r²SCAN shifted to the HSE06 gap run on neodymium copper tin sulfide (Nd3CuSnS7) (P6_3, #173) (remark: 4f levels left out) finished: calculated absorption onset relative to the band gap = 0.18 eV, direct absorption edge (α = 10 μm⁻¹) = 3.25 eV, α_direct at λ = 589 nm = 0.00 per μm, ideal solar cell efficiency for a 0.5 μm thick absorber with direct absorption only = 5.3 %